Simulation summary

| Crystal | Space group | System | Method | Remark | Result | observed |
|---|---|---|---|---|---|---|
| SrLaC4 | C2/m | - | r²SCAN | - | bulk elastic modulus 73 GPa | - |
| Y2IrPd3Ge4 (yttrium iridium palladium germanide) | P4mm, tetragonal | - | r²SCAN | - | ρλ figure of merit along the worst transport axis 39.5 ×10⁻¹⁶ Ω m² | - |
| Al2P4S13 | P-1, triclinic | - | r2SCAN+rVV10 | - | d_NN(P–S) 1.99 angstrom; d_NN(Al–S) 2.36 angstrom | - |
| Ag2CdSnSe3S | Cm, monoclinic | - | r2SCAN+rVV10 shifted to the HSE06 gap | - | refractive index at 589 nm for light polarized at 4° to a 2.79; RI at 589 nm (along b) 2.86; n (λ = 589 nm, E nearly ⊥ ab) 3.05 | - |
| Cu2CrS4 (copper chromium sulfide) | I-42m, tetragonal | - | r2SCAN+rVV10 and r2SCAN | - | most intense Raman peak 427 cm-1; area % of the strongest Raman peak 49; Raman scattering efficiency of the most intense mode 12000 ×10⁻⁹ per cm per sr; combined scattering efficiency of all Raman-active modes 24000 ×10⁻⁹ per cm per sr; Tr(ε_∞)/3 8.98 | - |
| cuprous azide | I4_1/a, tetragonal | - | rVV10 | - | calculated direct band gap 1.22 eV | band gap 4.17 eV |
| intermetallic ScHfZn6 | Amm2, orthorhombic | - | r²SCAN | - | shear modulus G 42.5 GPa; Young modulus 112 GPa; Poisson coefficient 0.32; ρ 8.04 g cm⁻³; B 101 GPa; universal elastic anisotropy (A_U) 1.4 | - |
| YbP5 | P21 | - | r²SCAN | - | ρλ figure of merit along the worst transport axis 360 ×10⁻¹⁶ Ω m²; transport spin polarization P_t 19 % | - |
| SC16 gallium(III) arsenide | - | - | r2SCAN + spin-orbit coupling | The undoped crystal's own electrons and holes change the coefficient by 10 μV/K or more up to 10¹⁹ per cm³ at 300 K, up to 10¹⁹ at 600 K and up to 10²⁰ at 900 K, and the second set's often at heavier doping and lower temperature too. Those values, of which some even have their sign reversed, hang on the gap, and on giving electrons and holes the same relaxation time. r2SCAN can close a real gap | σ/τ (undoped, 300 K) 0.53 ×10¹⁸ per Ω m s; σ/τ (undoped, 600 K) 1.4 ×10¹⁸ per Ω m s; σ/τ (undoped, 900 K) 2.8 ×10¹⁸ per Ω m s | - |
| In3Ga2N4As | R3m, rhombohedral | uniaxial strain ε = +0.75% along [0001] | PET-OMAD-S (machine-learned potential) | - | minimum optical phonon frequency ω_min at the Γ point (imaginary modes negative) 42.89 cm-1 | - |
| alpha-nickel diarsenide | - | - | r²SCAN | - | density of electronic states at ε_F 0.14 per eV per atom | - |
| intermetallic YNi3Zn9 | C2/m, monoclinic | - | r²SCAN | - | d_NN(Ni–Zn) 2.45 angstrom; d_NN(Y–Zn) 2.98 angstrom | - |
| a-MgO-SiO2-Sc2O3 (molar ratio 43.9:40.5:15.6) | - | - | HSE | a learned potential made the glass | calculated E_g including tail states 5.398 eV | - |
| NaAgF4 (sodium silver fluoride) | I4/mcm, tetragonal | - | r2SCAN+D3(BJ) | - | static k value 5.1 | - |
| P6/mmm TaB2(10-11) on Ia-3 Y2O3(110) | - | - | r2SCAN+rVV10 with HSE06 band edges | this method failed a lab check: a barrier's change between two metals on one substrate | E_c − E_F at the interface 1.84 eV; E_F − E_v at the interface 3.84 eV | - |
| Sc3Ir4Si4 (scandium iridium silicide) | Immm, orthorhombic | - | r²SCAN | - | density of states at the Fermi level with spin-orbit coupling 0.37 per eV per atom; E_coh with spin-orbit coupling 6.17 eV per atom | - |
| LiInZrBr6 (lithium indium zirconium bromide) | P-31c, trigonal | - | r2SCAN+rVV10 shifted to the HSE06 gap | - | refractive index extrapolated to infinite wavelength 2.14; electronic dielectric constant 4.60; refractive index at a wavelength of 589 nm 2.39; birefringence in the long-wavelength limit 0.051; birefringence at 589 nm 0.110; threshold energy for direct absorption of 1 per micrometer 2.48 eV | - |
| intermetallic InTa3Bi5 | P6/mmm, hexagonal | - | r2SCAN+rVV10 | doubtful | density of states within about 0.2 eV of the Fermi energy 0.507 states/eV per atom | - |
| BaScMgBi2 | I-4m2 | - | r2SCAN+rVV10 | - | bulk elastic modulus 38 GPa | - |
| intermetallic Y2NiRu3 | R-3m, rhombohedral | - | r²SCAN | - | volume 17.0 Å³/atom | - |
| YScAsSe | R3m | - | r²SCAN | - | per-atom electron population of the occupied Y(4d) states 2.1; per-atom electron population of the occupied Sc(3d) states 1.8; E_F-referenced center of mass of the occupied Sc 3d partial DOS -2.97 eV; per-atom electron population of the occupied As(4s) states 1.5; E_F-referenced center of mass of the occupied As 4s partial DOS -11.33 eV; per-atom electron population of the occupied As(4p) states 4.0 | - |
| Pm(SO4)F | Pnma, orthorhombic | - | r²SCAN | - | d_NN(S–O) 1.45 angstrom; d_NN(Pm–F) 2.27 angstrom | - |
| RbSbClF3 | P-1 | - | r²SCAN | - | average QTAIM atomic volume of Rb 26.8 Å³; average QTAIM atomic volume of Sb 18.8 Å³; average QTAIM atomic volume of Cl 35.1 Å³; average QTAIM atomic volume of F 15.9 Å³ | - |
| La4BiSb2Se | P2/m, monoclinic | - | r2SCAN+rVV10 | - | formation enthalpy -1.65 eV per atom | - |
| C10H17Cl4N3V | P-1, triclinic | - | r2SCAN+rVV10 | - | per-atom electron population of the occupied C(2p) states 2.8; mean energy of the filled carbon 2p states measured from the valence band edge -5.90 eV; per-atom electron population of the occupied Cl(3p) states 5.3; mean energy of the filled chlorine 3p states measured from the valence band edge -3.51 eV | - |
| NaBa4YIr2O12 | R-3m, rhombohedral | (0001)-oriented surface | r²SCAN | - | surface energy per unit area 0.82 J/m2 | - |
| sinoite (disilicon dinitride oxide) | - | N_O-N_O complex | PBE0 | - | (+1/+2) double donor level above the valence band 0.62 eV; (0/+1) donor level above the valence band 2.18 eV; (−2/0) transition level above the valence band 3.11 eV | - |
| intermetallic Sc2Pd9Zn | P4/mmm, tetragonal | - | r²SCAN | metallic, and in good metals electrons carry most of the heat | bulk modulus divided by modulus of rigidity 3.05; longitudinal elastic wave velocity (v_l) 4.81 km/s; transverse wave speed c_T 2.30 km/s; average speed of sound 2.58 km/s; Debye temperature (Θ_D) 310 K; minimum lattice thermal conductivity 0.85 W m⁻¹ K⁻¹ | - |
| Ba3TiSn2O9 | P-3m1 | at 600 K | r²SCAN | - | median mean free path Λ of thermal energy carriers 21 nm; v_median of heat-carrying phonons 3.3 km/s; median τ_ph (heat carriers) 6.4 ps | - |
| Rb2GaScO4 | P2/m | on the lattice of K2GaScO4 | r²SCAN | - | calculated smallest valence-to-conduction band gap at the same k-point 4.002 eV | - |
| BiSn4Te7 (bismuth tin telluride) | P-3m1, trigonal | - | r2SCAN+rVV10 | - | unscreened Drude ħω_p 2.41 eV; minimum unscreened plasma energy over polarizations 1.89 eV; lowest plasmon energy 15.59 eV; solar absorptance of an opaque sample 46 %; visible light transmittance of a 10 nm film 15 %; bandwidth of hyperbolic dispersion 0.00 eV | - |
| lead metatantalate | P-31m, trigonal | - | rSCAN | doubtful: it includes the strain energy of another functional's geometry | formation enthalpy -2.78 eV per atom | - |